{"compound": "KLaNiO3", "space_group": "P4/mmm", "method": "r2SCAN+U", "density [g/cm³]": 5.32, "energy above competing phases [meV/atom]": 170, "states at Fermi level [per eV per atom]": 0.22}
{"compound": "Pb(OH)2", "space_group": "Fdd2", "method": "r2SCAN+rVV10", "volume [Å³ per atom]": 13}
{"compound": "MgFeGe2O6", "space_group": "C2/c", "method": "r2SCAN+U", "density [g/cm³]": 4.79, "energy above competing phases [meV/atom]": 9}
{"compound": "TiRuCN", "space_group": "P3m1", "method": "WC", "density of states within about 0.2 eV of the Fermi level [states/eV per atom]": 0.473, "mean Fermi velocity [10⁵ m/s]": 2.973}
{"compound": "Co2GaS3Cl", "space_group": "Cm", "method": "r2SCAN", "volume [Å³ per atom]": 21}
{"compound": "gamma-CuI", "space_group": "F-43m", "method": "r2SCAN+D3", "magnetic moment [μB per atom]": 0.0}
{"compound": "KAsS2", "space_group": "R-3m", "method": "PBE", "lowest optical phonon at the zone centre (negative if imaginary) [cm⁻¹]": 26.47}
{"compound": "TiAgAl2", "space_group": "P-6m2", "method": "PBEsol", "lowest optical phonon at the zone centre (negative if imaginary) [cm⁻¹]": 93.26, "resistivity from phonons at 300 K (in the basal plane) [μΩ cm]": 17.54, "resistivity from phonons at 300 K (along c) [μΩ cm]": 66.76, "electrons' mean free path at 300 K [nm]": 8.305}
{"compound": "defect chalcopyrite HgGa2S4", "space_group": "I-4", "method": "evGW0 from r2SCAN", "least direct gap by evGW0 [eV]": 3.19, "measured": "smallest direct gap = 2.84 eV"}
{"compound": "Na2CO3", "space_group": "Cc", "method": "r2SCAN", "electronic permittivity": 2.27, "lowest optical vibration [cm⁻¹]": 74, "highest vibration at Γ, with the longitudinal shift [cm⁻¹]": 1564, "polar coupling factor 1/ε∞ − 1/ε0": 0.287}
{"compound": "KNdO2", "space_group": "R-3m", "method": "r2SCAN", "density [g/cm³]": 5.04, "energy above competing phases [meV/atom]": -122, "measured": "density = 5.15 g/cm³ (α-NaFeO2 type, powder, directly measured, not X-ray density)"}
{"compound": "SiI2", "space_group": "P-3m1", "method": "r2SCAN+rVV10", "volume [Å³ per atom]": 34}
{"compound": "Ag3O2", "space_group": "Immm", "method": "r2SCAN", "density [g/cm³]": 8.31, "energy above competing phases [meV/atom]": 50, "cohesive energy [eV/atom]": 2.96, "states at Fermi level [per eV per atom]": 0.28}
{"compound": "RbCr2BrCl4", "space_group": "P4/mmm", "method": "PBE", "density [g/cm³]": 2.32, "cohesive energy [eV/atom]": 3.21}
{"compound": "Ni2FeOsO6", "space_group": "R3", "method": "r2SCAN+U", "density [g/cm³]": 7.44, "energy above competing phases [meV/atom]": 34}
{"compound": "AlSb", "space_group": "F-43m", "system": "uniaxially strained by -1.5% along [001]", "method": "PBE", "theoretical band gap [eV]": 1.1, "measured": "unstrained AlSb (F-43m): band gap = 1.6 eV (300 K)"}
{"compound": "RuNiSi", "space_group": "P-62m", "system": "(10-10) facet, d_slab = 17.3 Å", "method": "PET-OMat-S (machine-learned potential)", "surface energy [J/m²]": 2.1}
{"compound": "L21 Ru2NbAl", "method": "PBEsol, Reuss's bound at 300 K", "Reuss bulk modulus at 300 K by PBEsol [GPa]": 243}
{"compound": "SrHgO2", "space_group": "R-3m", "system": "-0.75% biaxial strain in the (0001) plane", "method": "r2SCAN", "energy relative to the unstrained cell [meV/atom]": 0.812, "mean in-plane stress, positive in tension [GPa]": -0.657}
{"compound": "EuCN2", "space_group": "R-3m", "method": "PBE", "largest atomic moment [μB]": 6.70, "magnetisation [T]": 1.22, "size of the spin polarisation at Fermi level [%]": 99, "lead of parallel spins over the best other order [meV per magnetic atom]": 6}
{"compound": "YAl2", "space_group": "Fd-3m", "method": "r2SCAN", "bulk modulus [GPa]": 86, "measured": "bulk modulus = 80 GPa"}
{"compound": "B2 CoAl", "space_group": "Pm-3m", "system": "+1.5% uniaxial strain along [110]", "method": "BLYP", "lowest optical phonon at the zone centre (negative if imaginary) [cm⁻¹]": 275.3}
{"compound": "TlMgCl3", "space_group": "Pm-3m", "method": "PBEsol", "volume [Å³ per atom]": 24}
{"compound": "CaC2", "space_group": "I4/mmm", "method": "MACE-MPA-0 (machine-learned potential)", "elastic constant C44 [GPa]": 4.88, "Poisson's ratio (Hill average)": 0.350}